Calculated properties

Q: What does r2SCAN give for intermetallic Sc₅ZrAl₆ (Immm)?
A: The ΔEf is -0.45 eV/atom.

Q: What does r2SCAN give for chalcopyrite CaGeN₂?
A: The CBM effective mass is 0.33 m_0.

Q: What does rev-vdW-DF2 give for TlTeS (P1) (remark: without LO-TO splitting)?
A: The highest Γ-point phonon frequency is 286 cm^-1.

Q: What does r2SCAN give for intermetallic SrMgAgIn₂ (Imm2)?
A: The number of 4d electrons per silver atom in filled states is 9.8, the occupied Ag 4d band center relative to the Fermi level is -5.12 eV, the number of 5s electrons per indium atom in filled states is 1.4, the occupied In 5s band center relative to the Fermi level is -5.47 eV, the number of 5p electrons per indium atom in filled states is 2.8 and the occupied In 5p band center relative to the Fermi level is -2.13 eV.

Task: estimate the PET-OMat-S (machine-learned potential) result for ZrNb₂Ti₃Ge₂Si (Amm2).
Answer: cell volume per atom 16.9 Å³/atom

Task: estimate the MACE-MPA-0 (machine-learned potential) result for MnAlSi (P4/nmm).
Answer: ΔEf -0.33 eV/atom

Task: estimate the r2SCAN result for lanthanum iron tin carbide (La₂₁Fe₈Sn₇C₁₂) (Fm3̄m).
Answer: average Bader volume of La 24.7 Å3, average Bader volume of Fe 13.7 Å3, average Bader volume of Sn 46.1 Å3 and average Bader volume of C 15.3 Å3

Q: What does r2SCAN+rVV10 give for SrAg₂SnSeS₃ (P1) (for T = 300 K)?
A: The κL is 0.55 W/(m·K), the kL (no isotope scattering) is 0.55 W/(m·K), the phonon thermal conductivity for a grain size of 100 nm is 0.49 W/(m·K), the lattice thermal diffusivity is 0.34 mm²/s, the CV per unit volume is 1.62 MJ/(m³ K) and the specific-heat-weighted anharmonic phonon linewidth in percent of frequency is 7.7.

Task: estimate the HSE06 result for C4H12O14P2Zn (P-1).
Answer: calculated VBM–CBM gap 6.24 eV

Q: What does r2SCAN+U give for magnesium cobalt vanadium oxide (Mg₁₄CoVO₁₆) (P4/mmm)?
A: The root-mean-square displacement of Mg along one axis at 298 K is 0.063 Å, the root-mean-square displacement of Co along one axis at 298 K is 0.060 Å, the root-mean-square displacement of V along one axis at 298 K is 0.053 Å and the root-mean-square displacement of O along one axis at 298 K is 0.063 Å.

Task: estimate the r2SCAN result for NiRh5Zn4 (P4/mmm).
Answer: elastic modulus c11 259 GPa, elastic modulus c12 170 GPa, elastic modulus c13 170 GPa, elastic modulus c33 261 GPa, elastic modulus c44 120 GPa and elastic modulus c66 122 GPa

Q: What does r2SCAN give for intermetallic YMg₅Ag (Cmcm)?
A: The ε2^inter(3 eV) is 9.0 and the ε2^inter(5 eV) is 2.0.

Q: What does r2SCAN give for intermetallic Mg₈IrSn₂ (Immm)?
A: The reflectance at 450 nm is 64 %, the reflectance at 550 nm is 64 %, the reflectance at 633 nm is 61 % and the reflectance at 650 nm is 61 %.

Task: estimate the r2SCAN+rVV10 result for intermetallic SrLaBi (P4/nmm).
Answer: total spin magnetization with SOC 0.14 μB per formula unit

Task: estimate the HSE06 result for Ba2GeO2Te2 (P21/m).
Answer: calculated VBM–CBM gap 1.66 eV

Task: estimate the r2SCAN result for platinum scandium oxide (Pt₂Sc₂O₇) (Fd3̄m).
Answer: compression modulus 226 GPa

Q: What does r2SCAN give for intermetallic TiPdNiAl (F4̄3m)?
A: The calculated VBM–CBM gap is 0.00 eV.

Q: What does PET-OMat-S (machine-learned potential) give for Ca₂ZnNAs (P2₁/m)?
A: The compression modulus is 58 GPa.

Q: What does r2SCAN + spin-orbit coupling give for intermetallic NbNiPt₅ (P4/mmm)?
A: The spin magnetisation is 0.19 T.

Q: What does SevenNet-0 (machine-learned potential) give for copper mercury indium selenide (CuHg₂InSe₄) (I4̄) (+1% isotropic strain within the (001) plane)?
A: The cell volume per atom is 28.2 Å³/atom.

Task: estimate the r2SCAN+rVV10 result for K3SrIn3I8 (R-3m).
Answer: E_hull 45 meV per atom, cohesive energy 2.85 eV/atom, density 3.86 g/cm³ and formation energy with SOC -1.217 eV/atom

Task: estimate the r2SCAN result for FrAg(NO₃)₂ (C2/m).
Answer: cell volume per atom 16.2 Å³/atom

Task: estimate the HSE06 + spin-orbit coupling result for electrons in RhSbS (P213).
Answer: highest power factor normalised by the relaxation time at 300 K 19 ×10¹⁰ W/(m K² s), highest power factor normalised by the relaxation time at 600 K 54 ×10¹⁰ W/(m K² s) and highest power factor normalised by the relaxation time at 900 K 80 ×10¹⁰ W/(m K² s)

Q: What does r2SCAN with HSE06 band edges give for the a-SiO₂–W₃La interface (remark: a learned potential made the glass; doubtful)?
A: The hole barrier height is 5.937 eV.